MgTa₂Pt₉ [P4/mmm, #123] / r²SCAN / D(EF) with spin-orbit interaction: 0.09 per eV per atom / E_coh (SOC): 5.98 eV atom⁻¹
HoPtAs [P6₃/mmc, #194] / r²SCAN / D(EF) with spin-orbit interaction: 0.22 per eV per atom
HfMnGe [P4/nmm, #129] / r²SCAN / D(EF) with spin-orbit interaction: 0.56 per eV per atom
SrIr₃Si₂ [Imma, #74] / r²SCAN / D(EF) with spin-orbit interaction: 0.32 per eV per atom
HfZr2NiCu2Al3 [Amm2] / r²SCAN / D(EF) with spin-orbit interaction: 0.45 per eV per atom / E_coh (SOC): 5.04 eV atom⁻¹
CaMg₁₄Bi [Amm2, #38] / r²SCAN / D(EF) with spin-orbit interaction: 0.38 per eV per atom
Mg₂Au₂Al₃ [C2/m, #12] / r²SCAN / D(EF) with spin-orbit interaction: 0.29 per eV per atom
Y₂IrB₆ [Pbam, #55] / r²SCAN / D(EF) with spin-orbit interaction: 0.26 per eV per atom / E_coh (SOC): 6.43 eV atom⁻¹
HfPdGe [P-62m, #189] / r²SCAN / D(EF) with spin-orbit interaction: 0.25 per eV per atom
Sr3Pt3Si [C2/m] / r²SCAN / D(EF) with spin-orbit interaction: 0.39 per eV per atom
La₃Co₃Bi [P2₁/m, #11] / r²SCAN / D(EF) with spin-orbit interaction: 0.65 per eV per atom
V2CrIr9 [P4/mmm] / r²SCAN / D(EF) with spin-orbit interaction: 0.68 per eV per atom / E_coh (SOC): 6.29 eV atom⁻¹